Calculated properties

Q: What does HSE06 + SOC give for electrons in SrSn3Se4 [Pm]?
A: The thermopower at room temperature for a doping level of 1e+18 cm⁻³ is -416 uV/K, the thermopower at room temperature for a doping level of 1e+19 cm⁻³ is -244 uV/K, the thermopower at room temperature for a doping level of 1e+20 cm⁻³ is -106 uV/K and the thermopower at room temperature for a doping level of 1e+21 cm⁻³ is -27 uV/K.

Task: estimate the HSE06 + SOC result for holes in the valence band of AgIn₃Sb₂Te₂ [P-4m2].
Answer: thermopower at room temperature for a doping level of 1e+18 cm⁻³ 406 uV/K, thermopower at room temperature for a doping level of 1e+19 cm⁻³ 222 uV/K, thermopower at room temperature for a doping level of 1e+20 cm⁻³ 84 uV/K and thermopower at room temperature for a doping level of 1e+21 cm⁻³ 21 uV/K

Task: estimate the HSE06 + SOC result for electrons in Sr2MgH6 [P-3m1].
Answer: thermopower at room temperature for a doping level of 1e+18 cm⁻³ -544 uV/K, thermopower at room temperature for a doping level of 1e+19 cm⁻³ -348 uV/K, thermopower at room temperature for a doping level of 1e+20 cm⁻³ -163 uV/K and thermopower at room temperature for a doping level of 1e+21 cm⁻³ -46 uV/K

Q: What does HSE06 + SOC give for electrons in Ge3Si13 [P1]?
A: The thermopower at room temperature for a doping level of 1e+18 cm⁻³ is -501 uV/K, the thermopower at room temperature for a doping level of 1e+19 cm⁻³ is -304 uV/K, the thermopower at room temperature for a doping level of 1e+20 cm⁻³ is -125 uV/K and the thermopower at room temperature for a doping level of 1e+21 cm⁻³ is -38 uV/K.

Task: estimate the HSE06 + SOC result for holes in the valence band of SrAg₂F₈ [I422].
Answer: thermopower at room temperature for a doping level of 1e+18 cm⁻³ 669 uV/K, thermopower at room temperature for a doping level of 1e+19 cm⁻³ 471 uV/K, thermopower at room temperature for a doping level of 1e+20 cm⁻³ 278 uV/K and thermopower at room temperature for a doping level of 1e+21 cm⁻³ 117 uV/K

Q: What does r²SCAN + SOC give for holes in the valence band of Mg₄Te₃S [Pmm2]?
A: The thermopower at room temperature for a doping level of 1e+18 cm⁻³ is 547 uV/K, the thermopower at room temperature for a doping level of 1e+19 cm⁻³ is 349 uV/K, the thermopower at room temperature for a doping level of 1e+20 cm⁻³ is 153 uV/K and the thermopower at room temperature for a doping level of 1e+21 cm⁻³ is 21 uV/K.

Task: estimate the HSE06 + SOC result for holes in the valence band of chalcopyrite ZnSnAs₂ [I-42d].
Answer: thermopower at room temperature for a doping level of 1e+18 cm⁻³ 425 uV/K, thermopower at room temperature for a doping level of 1e+19 cm⁻³ 235 uV/K, thermopower at room temperature for a doping level of 1e+20 cm⁻³ 92 uV/K and thermopower at room temperature for a doping level of 1e+21 cm⁻³ 37 uV/K

Q: What does r²SCAN + SOC give for electrons in zinc-blende GaP [F-43m]?
A: The thermopower at room temperature for a doping level of 1e+18 cm⁻³ is -524 uV/K, the thermopower at room temperature for a doping level of 1e+19 cm⁻³ is -328 uV/K, the thermopower at room temperature for a doping level of 1e+20 cm⁻³ is -147 uV/K and the thermopower at room temperature for a doping level of 1e+21 cm⁻³ is -56 uV/K.